Calculated properties

According to DFT (r2SCAN), Y2CuGa3 (space group Pmm2) has an absorption cross section per particle volume (C_abs/V) for a small sphere immersed in water, 400 to 700 nm of 20 μm²/μm³ and an absorption cross section per particle volume (C_abs/V) for a small sphere immersed in water, 700 to 1350 nm of 6.3 μm²/μm³. According to DFT (r2SCAN), Al4ZrC4 (space group P-3m1) has a modulus of rigidity of 138 GPa and a tensile modulus of 332 GPa. According to DFT (r2SCAN), YSbO3 (space group R3m) has an average ε_∞ of 3.691, an orientationally averaged refractive index in the long-wavelength limit of 1.921 and a signed birefringence (n_ε − n_ω) of -0.070. According to DFT (r2SCAN), Mn3Ta2Zr2 (space group P6/mmm) has a largest local moment of 3.20 Bohr magnetons, a net magnetization of 0.23 T, a spin polarization ratio at the Fermi energy (absolute value) of 12 % and an E(lowest non-FM order) − E(FM) of -180 meV per magnetic atom. According to hybrid DFT (HSE06), Pb3Mn2V3O12F (space group P63/m) has a calculated smallest valence-to-conduction band separation at the same k-point of 4.12 eV. According to BLYP, Hf3SiC (space group Cmcm) (-2.4% biaxial (001) strain at constant perpendicular cell length) has a calculated band gap of 0.00 eV. At the DFT (r2SCAN) level, Ca4MgZn3 (space group R-3m) shows a Ca 3d PDOS at E_F (states/eV/Ca atom) of 0.72 and a Zn 3d PDOS at E_F (states/eV/Zn atom) of 0.005. At the r2SCAN+rVV10 level, C11H9Cl2NO5 (space group P-1) shows a nearest-neighbour bond length d(H–O) of 0.98 angstrom, a nearest-neighbour bond length d(H–N) of 1.05 angstrom, a nearest-neighbour bond length d(C–H) of 1.08 angstrom, a nearest-neighbour bond length d(C–O) of 1.23 angstrom, a distance between nearest carbon atoms of 1.37 angstrom and a nearest-neighbour bond length d(C–Cl) of 1.73 angstrom. According to r2SCAN+rVV10, RaAg2BiSb (space group P4/nmm) has a compression modulus of 54 GPa. According to HSE06 + spin-orbit coupling, conduction electrons in pyrite-type NiP2 has a (S²σ/τ)_max at T = 300 K of 9.5 ×10¹⁰ W/(m K² s), a (S²σ/τ)_max at T = 600 K of 28 ×10¹⁰ W/(m K² s) and a (S²σ/τ)_max at T = 900 K of 42 ×10¹⁰ W/(m K² s). According to DFT (r2SCAN), CsNa3TiO4 (space group P-1) has a hole effective mass at 15° from [101] of 8.6 m_0, a hole effective mass at 17° from [11−1] of 12 m_0 and a hole effective mass at 19° from [1−10] of 40 m_0. According to DFT (r2SCAN), Mg8Ni2In3 (space group Cmmm) has a real part ε_1 of the complex permittivity for 633 nm light of -13 and an ε_2 at 633 nm of 24.